Crystal & Symmetry & System & Functional & Average distance between Cr and its 7 nearest neighbours [Å] & Average distance between V and its 7 nearest neighbours [Å] \\
\hline
vanadium chromium boride VCrB$_{2}$ & No. 12 & periodic 2/2 multilayer & r2SCAN & 2.208 & 2.220 \\